DFT results

## rock-salt YBi (Fm-3m)
derived from the RPA on formation and cohesion (on r2SCAN's orbitals) results
RPA-calculated compound formation energy ΔEf per Bi: -2.20 eV